With r2SCAN+rVV10, we obtain for amorphous Hf50Ti33W17 oxide (remark: a learned potential made the glass) a vibrational entropy at 300 K of 2.33 k_B per atom and a zero point energy E_ZP of 72.1 meV/atom.

Calculations on amorphous Nb68Ti14W11Si7 oxide with r2SCAN+rVV10 (remark: a learned potential made the glass; the cells have voids) yield a vibrational entropy at 300 K of 2.32 k_B per atom and a zero point energy E_ZP of 74.6 meV/atom.

With r2SCAN+rVV10, we obtain for a-Al0.55La0.23Mg0.22O1.249N0.094 (remark: a learned potential made the glass) a vibrational entropy at 300 K of 2.06 k_B per atom and a zero point energy E_ZP of 77.9 meV/atom.

With r2SCAN+rVV10, we obtain for a-In13Ge10Se61Te16 (remark: a learned potential made the glass) a vibrational entropy at 300 K of 5.23 k_B per atom and a zero point energy E_ZP of 24.0 meV/atom.

Calculations on amorphous 47.1HfO2-19Ta2O5-11.8Al2O3-22.2ZrO2 (mol%) with r2SCAN+rVV10 (remark: a learned potential made the glass) yield a vibrational entropy at 300 K of 2.26 k_B per atom and a zero point energy E_ZP of 72.9 meV/atom.

With r2SCAN+rVV10, we obtain for a-Ge35As30S35 (remark: a learned potential made the glass) a vibrational entropy at 300 K of 4.02 k_B per atom and a zero point energy E_ZP of 35.3 meV/atom.

Calculations on amorphous Fe74Si13B9Zr3Cu1 with r2SCAN meta-GGA (remark: a learned potential made the glass) yield a vibrational entropy at 300 K of 3.19 k_B per atom and a zero point energy E_ZP of 44.6 meV/atom.

Calculations on a-C58H42 (ρ = 1.526 g/cm³) with r2SCAN+rVV10 (remark: a learned potential made the glass) yield a vibrational entropy at 300 K of 0.791 k_B per atom and a zero point energy E_ZP of 223 meV/atom.

With r2SCAN+rVV10, we obtain for amorphous 65.6ZnO-25.1SnO2-9.3In2O3 (mol%) (remark: a learned potential made the glass) a vibrational entropy at 300 K of 2.71 k_B per atom and a zero point energy E_ZP of 60.7 meV/atom.

With r2SCAN+rVV10, we obtain for amorphous 45.1TiO2-22La2O3-32.9HfO2 (mol%) (remark: a learned potential made the glass) a vibrational entropy at 300 K of 2.51 k_B per atom and a zero point energy E_ZP of 64.9 meV/atom.

Calculations on amorphous Al55Si40B5 oxide with r2SCAN+rVV10 (remark: a learned potential made the glass) yield a vibrational entropy at 300 K of 1.65 k_B per atom and a zero point energy E_ZP of 98.8 meV/atom.

With r2SCAN+rVV10, we obtain for a-C42H39Si19 (ρ = 1.984 g/cm³) (remark: a learned potential made the glass) a vibrational entropy at 300 K of 0.864 k_B per atom and a zero point energy E_ZP of 191 meV/atom.